First-principles data

At the PET-OMAD-S+D3(BJ) (machine-learned potential) level, Mg4Cd2Te3S3 in P1, No. 1 shows a volume of the unit cell of 324.3 Å³, a number of atoms in the cell of 12 and a volume per atom of 27.02 Å³.
At the r²SCAN level, the barium silver selenide BaAg2Se2 in I4/mmm, No. 139 shows a unit cell volume of 250.6 Å³, a number of formula units Z of 2 and a volume per atom of 25.06 Å³.
According to r²SCAN, Sn4SiGe3 in R3m, No. 160 has a volume of the unit cell (hexagonal axes) of 683.8 Å³ and a number of atoms in the cell of 24.
At the PBEsol level, SiC in P63/mmc, No. 194 shows a conventional cell volume of 33.40 Å³ and a number of formula units Z of 2.
According to Stillinger-Weber (force field), Hg4Se2STe in Pm, No. 6 has a conventional cell volume of 228.7 Å³ and a number of formula units Z of 1.
According to PET-OMat-S (machine-learned potential), Nb2TaAl in P4/mmm has a unit cell volume (4 atoms) of 70.88 Å³.
At the PET-OMAD-S (machine-learned potential) level, the niobium rhodium antimonide NbRhSb in F-43m, No. 216 shows a cell volume of 230.2 Å³ and a number of formula units Z of 4.
At the r²SCAN level, Zr4Te3S in P-6m2, No. 187 shows a unit cell volume (8 atoms) of 180.3 Å³ and a volume per atom of 22.54 Å³.
According to HSE06, the tantalum ruthenium silicide TaRu5Si4 in P4/mmm, No. 123 has a cell volume of 128.4 Å³ and a number of formula units Z of 1.
According to r²SCAN, CoAsTe in P212121, No. 19 has a conventional cell volume of 220.9 Å³, a number of formula units Z of 4 and a volume per atom of 18.41 Å³.
According to HSE06, RuAsTe in P21/c, No. 14 has a unit cell volume (Z = 4) of 233.1 Å³ and a volume per atom of 19.43 Å³.
According to PET-OMat-S (machine-learned potential), the Mg-Sc compound MgSc in R-3m, No. 166 has a volume of the conventional unit cell (hexagonal axes, 6 atoms) of 143.9 Å³ and a volume per atom of 23.98 Å³.
According to r²SCAN, 4H-ZnSe has a volume of the conventional unit cell (8 atoms) of 181.9 Å³ and a volume per atom of 22.74 Å³.
According to r²SCAN+rVV10, Zn6In5GaAs6Te6 in P1, No. 1 has a cell volume V of 663.4 Å³, a number of formula units Z of 1 and a volume per atom of 27.64 Å³.
According to r²SCAN+rVV10, ScInTe3 in R3m has a unit-cell volume (hexagonal axes) of 496.6 Å³ and a number of atoms in the cell of 15.
At the PBEsol level, LiBiO3 in R-3 shows a unit cell volume (hexagonal axes) of 373.6 Å³ and a number of formula units Z of 6.
According to HISS, the hafnium zirconium nitride Hf3ZrN4 in Cmmm, No. 65 has a unit cell volume (16 atoms) of 184.9 Å³.
According to PBE, the Ta-Al compound Ta3Al5 in Pmmm, No. 47 has a unit-cell volume of 130.9 Å³ and a number of formula units Z of 1.
At the PBEsol level, GaB3As4 in P3m1 shows a unit-cell volume (8 atoms) of 124.2 Å³.
According to r²SCAN, the Hf-Ni-Al compound Hf2Ni3Al in P63/mmc, No. 194 has a volume of the conventional unit cell of 170.2 Å³ and a number of atoms in the cell of 12.
At the PBEsol level, A15 V3Au in Pm-3n shows a unit cell volume of 110.9 Å³, a number of formula units Z of 2 and a volume per atom of 13.87 Å³.
At the r²SCAN level, the indium tantalum selenide InTaSe2 in P-6m2, No. 187 shows a cell volume of 91.00 Å³ and a number of formula units Z of 1.
According to r²SCAN, β-Y2NCl3 in C2/m, No. 12 has a cell volume V of 551.9 Å³, a number of atoms in the cell of 24 and a volume per atom of 23.00 Å³.
At the r²SCAN level, the tin silicide SnSi4 in I-4m2, No. 119 shows a cell volume V of 453.9 Å³, a number of atoms in the cell of 20 and a volume per atom of 22.70 Å³.